Calculated properties

We ran r2SCAN on TlNiIO6 in P312, No. 149 and found that its density of states at the Fermi level is 0.068 per eV per atom. We ran r2SCAN on CaCo2Zn in R3m, No. 160 and found that its density of states at the Fermi level is 0.47 per eV per atom. We ran r2SCAN on CaRh2In in P4/mmm, No. 123 and found that its density of states at the Fermi level is 0.39 per eV per atom. We ran r2SCAN on Zr3Ni7P4 in C2/m, No. 12 and found that its density of states at the Fermi level is 0.47 per eV per atom. When Co2ZnC in R3m, No. 160 is calculated with r2SCAN, the density of states at the Fermi level is 0.49 per eV per atom. When La3CoTe in Pnma is calculated with r²SCAN+rVV10, the density of states at the Fermi level is 0.41 per eV per atom. We ran r2SCAN on Y2MnRu3 in P63/mmc, No. 194 and found that its density of states at the Fermi level is 0.77 per eV per atom. We ran r2SCAN on Zr2Ir2In in P4/mbm, No. 127 and found that its density of states at the Fermi level is 0.51 per eV per atom. When Mg3PdAu2Ga3 in P-62m, No. 189 is calculated with r2SCAN, the density of states at the Fermi level is 0.34 per eV per atom. We ran r2SCAN on Ta3CrAl2C in Fd-3m and found that its density of states at the Fermi level is 0.29 per eV per atom. When VZn in P4/mmm, No. 123 is calculated with r2SCAN, the density of states at the Fermi level is 0.49 per eV per atom. We ran r2SCAN on La5Pt4Au in Immm, No. 71 and found that its density of states at the Fermi level is 0.49 per eV per atom. When MnCoAlSi in Pmmm, No. 47 is calculated with r2SCAN, the density of states at the Fermi level is 0.34 per eV per atom. When Ca3Fe4Ge4 in I-43m, No. 217 is calculated with r2SCAN, the density of states at the Fermi level is 0.68 per eV per atom. We ran r2SCAN on Ti3GaAl2 in Cmmm and found that its density of states at the Fermi level is 0.73 per eV per atom. We ran r2SCAN on La3MgAl8 in R3m and found that its density of states at the Fermi level is 0.68 per eV per atom. When RhPt3In in Cmcm is calculated with r2SCAN, the density of states at the Fermi level is 0.70 per eV per atom. When Zn6Al in P4/nbm, No. 125 is calculated with r2SCAN, the density of states at the Fermi level is 0.23 per eV per atom. When TiTaMo in C2/m is calculated with r2SCAN, the density of states at the Fermi level is 0.91 per eV per atom. When LaY4Se6 in Cmcm, No. 63 is calculated with r²SCAN+rVV10, the density of states at the Fermi level is 0.33 per eV per atom. When Ag6CuSe4 in I-42m, No. 121 is calculated with r2SCAN, the density of states at the Fermi level is 0.30 per eV per atom. When YTe2 in C2/m, No. 12 is calculated with r²SCAN+rVV10, the density of states at the Fermi level is 0.10 per eV per atom. When Ni3Si in Pm-3m is calculated with r2SCAN, the density of states at the Fermi level is 0.51 per eV per atom. We ran r2SCAN on CaYPd4In2 in P-6m2 and found that its density of states at the Fermi level is 0.50 per eV per atom. We ran r2SCAN on Ni15GaSb4 in P4/mmm, No. 123 and found that its density of states at the Fermi level is 0.65 per eV per atom. When V2Ru5SiB2 in P4/mbm, No. 127 is calculated with r2SCAN, the density of states at the Fermi level is 0.33 per eV per atom. We ran r2SCAN on Hf2Cr4Zn3C3 in C2/c, No. 15 and found that its density of states at the Fermi level is 0.40 per eV per atom. We ran r²SCAN+U+rVV10 on Rb2MnI6 in Fm-3m, No. 225 and found that its density of states at the Fermi level is 0.54 per eV per atom. When Pd4Ag3Bi2 in P-3m1 is calculated with r2SCAN, the density of states at the Fermi level is 0.34 per eV per atom. We ran r2SCAN on Pt8Zn2Si in C2/m and found that its density of states at the Fermi level is 0.53 per eV per atom. We ran r2SCAN on Ba2NiTe2F2 in P-4m2, No. 115 and found that its density of states at the Fermi level is 0.42 per eV per atom. When Zr3CoNi in C2/m is calculated with r2SCAN, the density of states at the Fermi level is 0.82 per eV per atom.